Computed values

Q: What does r2SCAN give for AlNi2Er2 (Immm)?
A: The unit cell volume is 179.9 Å³, the number of atoms in the cell is 10 and the volume per atom is 17.99 Å³.

Q: What does PBEsol give for MgIn8Pb2 (I4/mmm)?
A: The unit cell volume (22 atoms) is 570.7 Å³ and the volume per atom is 25.94 Å³.

Task: estimate the r2SCAN result for CuCdO2 (Pmma).
Answer: unit cell volume 93.44 Å³, number of formula units Z 2 and volume per atom 11.68 Å³

Task: estimate the r²SCAN+rVV10 result for NaPd3Te2 (P6/mmm).
Answer: unit cell volume (6 atoms) 132.2 Å³ and volume per atom 22.03 Å³

Q: What does PBEsol give for Ta2Ru5As (Pbam)?
A: The unit cell volume (16 atoms) is 229.6 Å³.

Task: estimate the r2SCAN result for Li2KP (R-3m).
Answer: unit cell volume (hexagonal axes, 12 atoms) 263.2 Å³ and volume per atom 21.94 Å³

Task: estimate the r2SCAN result for BiRuO4 (P21/c).
Answer: unit cell volume (Z = 4) 297.6 Å³

Q: What does PBEsol give for TiSnHf2O8 (I-42m)?
A: The unit cell volume is 259.7 Å³ and the number of formula units Z is 2.

Task: estimate the PET-OMat-S (machine-learned potential) result for Ag2Pb2CTe (P-6m2).
Answer: unit cell volume (Z = 1) 149.1 Å³

Task: estimate the r²SCAN+SOC result for Mo3Ir (Pm-3n).
Answer: unit cell volume (8 atoms) 122.6 Å³

Q: What does r²SCAN+rVV10 give for Os2OF8 (C2/m)?
A: The unit cell volume is 319.4 Å³, the number of formula units Z is 2 and the volume per atom is 14.52 Å³.

Q: What does LDA give for LaSc (P4/mmm)?
A: The unit cell volume is 54.85 Å³ and the number of formula units Z is 1.